Calculations on CoAl in Pm-3m, no. 221 (constrained to the IrAl lattice) with PBEsol yield a magnetic moment per atom of 0.00 Bohr magnetons per atom.
Calculations on Na$_3$GaF$_6$ in R3, no. 146 with r2SCAN yield a magnetic moment per atom of 0.00 Bohr magnetons per atom.
With r2SCAN, we obtain for CsNaAc$_2$O$_4$ in P3m1, no. 156 a magnetic moment per atom of 0.00 Bohr magnetons per atom.
Calculations on Nb2VS4 in Pc with r²SCAN+rVV10 yield a magnetic moment per atom of 0.00 Bohr magnetons per atom.
With r²SCAN+rVV10, we obtain for BN in P6$_3$mc, no. 186 a magnetic moment per atom of 0.00 Bohr magnetons per atom.
Calculations on Mg$_2$Pt$_3$AlGe$_3$ in I-4m2, no. 119 with r2SCAN yield a magnetic moment per atom of 0.00 Bohr magnetons per atom.
With r2SCAN, we obtain for LaOs$_3$Al$_2$ in P6/mmm, no. 191 (remark: the magnetic order is undecided) a magnetic moment per atom of 0.27 Bohr magnetons per atom.
Calculations on Ta$_2$RuB$_2$ in I4/mmm, no. 139 with r2SCAN yield a magnetic moment per atom of 0.00 Bohr magnetons per atom.
With r²SCAN+rVV10, we obtain for rock-salt YP in Fm-3m a magnetic moment per atom of 0.00 Bohr magnetons per atom.
Calculations on cristobalite-like GeSe$_2$ in I-42d, no. 122 with r²SCAN+D4 yield a magnetic moment per atom of 0.00 Bohr magnetons per atom.
Calculations on Ir$_4$In$_3$GeB$_2$ in C2, no. 5 with r2SCAN yield a magnetic moment per atom of 0.00 Bohr magnetons per atom.
With r2SCAN, we obtain for K2MgPb6 in P-3m1 a magnetic moment per atom of 0.00 Bohr magnetons per atom.